Calculated properties

Formula & Space group & Theory & Result \\
\hline
Cs₂PdBi₂ & No. 63 & HSE06 & unit-cell volume (Z = 4) 848.6 Å³ \\
Zr₂MoSi₆ & No. 21 & PBEsol & unit-cell volume 272.5 Å³; number of formula units Z 2; volume per atom 15.14 Å³ \\
HgGaTe₂I & No. 8 & r²SCAN+rVV10 & unit-cell volume 344.5 Å³; number of formula units Z 2 \\
L12 YIn₃ & - & r²SCAN & unit-cell volume 98.32 Å³; number of atoms in the cell 4; volume per atom 24.58 Å³ \\
In₂SbTe₅ & No. 1 & r²SCAN+rVV10 & unit-cell volume (Z = 10) 2801 Å³ \\
Hg2Sn2As3Sb & C2 & r²SCAN & unit-cell volume 480.8 Å³; number of formula units Z 2 \\
AsSeBr & No. 160 & PET-OMat-S+D3(BJ) (machine-learned potential) & unit-cell volume (hexagonal axes) 233.4 Å³; number of atoms in the cell 9; volume per atom 25.93 Å³ \\
B2 NiGa & Pm-3m & r²SCAN & unit-cell volume (2 atoms) 23.82 Å³ \\
defect chalcopyrite CdGa2Se4 & I-4 & r²SCAN & unit-cell volume (14 atoms) 365.5 Å³ \\
SrZn₂Sb₂ & No. 164 & r²SCAN & unit-cell volume 136.3 Å³; number of atoms in the cell 5 \\
LiZn₂AlO₄ & No. 121 & HSE06 & unit-cell volume (Z = 2) 175.8 Å³; volume per atom 10.99 Å³ \\
Ca₄NiPt₃Ga₂ & No. 8 & PBEsol & unit-cell volume 404.2 Å³; number of formula units Z 2 \\
PdBe₂ & No. 62 & r²SCAN & unit-cell volume 121.4 Å³; number of atoms in the cell 12 \\
Ca₂Pd₆Sb & No. 12 & PBEsol & unit-cell volume 334.8 Å³; number of atoms in the cell 18; volume per atom 18.60 Å³ \\
CdZnSeS & No. 26 & r²SCAN+rVV10 & unit-cell volume 378.9 Å³; number of formula units Z 4 \\
La₃WO₆Cl₃ & No. 176 & r²SCAN & unit-cell volume (26 atoms) 420.9 Å³ \\
NbAlN₂ & No. 156 & r²SCAN & unit-cell volume 47.88 Å³; number of formula units Z 1 \\
AgCuCoSn & No. 47 & rVV10 & unit-cell volume (Z = 1) 62.28 Å³ \\
ZrSn2 & I4/mcm & r²SCAN+D3(BJ)+SOC & unit-cell volume (12 atoms) 315.4 Å³ \\
Ag2Ga2SeTe3 & Fmm2 & PET-MAD-S 1.6 (machine-learned potential) & unit-cell volume 814.2 Å³; number of formula units Z 4; volume per atom 25.44 Å³ \\
Y₃PdIn₅ & No. 189 & PBEsol & unit-cell volume (Z = 1) 209.4 Å³ \\
B₃PS₃ & No. 20 & r²SCAN & unit-cell volume (28 atoms) 373.8 Å³ \\
ZrTa₂O₇ & No. 14 & r²SCAN & unit-cell volume (80 atoms) 957.6 Å³ \\
ClF₅ (chlorine(V) fluoride) & No. 85 & r²SCAN & unit-cell volume (Z = 2) 178.9 Å³ \\
NaBiS₂ (sodium bismuth disulfide) & No. 66 & r²SCAN+rVV10 & unit-cell volume 742.1 Å³; number of atoms in the cell 32 \\
AlSnPO₆ & No. 149 & HSEsol & unit-cell volume (Z = 1) 80.73 Å³ \\
Ta₄CoBe & No. 124 & r²SCAN & unit-cell volume 181.1 Å³; number of formula units Z 2 \\
half-Heusler LiAlSi & - & LDA & unit-cell volume 199.1 Å³; number of atoms in the cell 12 \\
B2 ruthenium monoaluminide & No. 221 & LDA & unit-cell volume (Z = 1) 25.86 Å³ \\
SnAl₂HfO₆ & No. 123 & PBE & unit-cell volume 103.4 Å³; number of atoms in the cell 10 \\
Hf2S & P63/mmc & r²SCAN & unit-cell volume (Z = 2) 116.3 Å³ \\
ordered CdBr₁.₅Cl₀.₅ & No. 6 & r²SCAN+rVV10 & unit-cell volume 167.2 Å³; number of atoms in the cell 6 \\